{"formula": "Sn2BaTe4", "sg": "I422, tetragonal", "xc": "r2SCAN+rVV10", "Re(ε) at 633 nm": 7.4, "ε2 at 633 nm": 12}
{"formula": "Y2TiLi6", "sg": "P6/mmm", "xc": "MACE-MPA-0 (machine-learned potential)", "enthalpy of formation [eV/atom]": 0.3}
{"formula": "Y5Si3(0001) (P63/mcm) grown on V(111) (Im-3m)", "xc": "r2SCAN+rVV10", "work per unit area to separate the interface into two free surfaces [J m-2]": 3.19, "d_min (film–substrate) [Å]": 2.48, "work function difference (Y5Si3 minus V) [eV]": -0.226}
{"formula": "Co2TbGe2", "sg": "I4/mmm, tetragonal", "xc": "r²SCAN", "magnitude of the Ge quadrupole coupling constant [MHz]": 38.5, "maximum germanium nuclear quadrupole resonance (NQR) frequency [MHz]": 6.41}